| Crystal | Symmetry | experiment | Functional | Result |
|---|---|---|---|---|
| As2 K2 O7 Pb1 | R32 | - | hybrid DFT (HSE06) | calculated smallest valence-to-conduction band separation at the same k-point 4.52 eV; calculated E_gap with SO coupling 4.35 eV; calculated direct gap Eg,dir with spin-orbit coupling included 4.35 eV |
| ZrS3 (zirconium trisulfide) | P2_1/m | smallest direct gap = 2.57 eV (ZrSe3 type, single crystal, E perpendicular to b, optical absorption), optical gap = 2.2 eV (ZrSe3 type, optical absorption) | GW (G0W0 from r2SCAN) | calculated smallest valence-to-conduction band separation at the same k-point 2.34 eV; Z factor at the valence band edge 0.77; Z factor at the conduction band edge 0.78; calculated E_gap with SO coupling 2.26 eV; calculated direct gap Eg,dir with spin-orbit coupling included 2.33 eV |
| C14H18ClN3O4 | P-1 | - | hybrid DFT (HSE06) | calculated smallest valence-to-conduction band separation at the same k-point 3.11 eV; calculated E_gap with SO coupling 3.11 eV |
| Al1 Cr1 Ir1 O6 | P4_2nm | - | hybrid DFT (HSE06) | calculated smallest valence-to-conduction band separation at the same k-point 0.80 eV |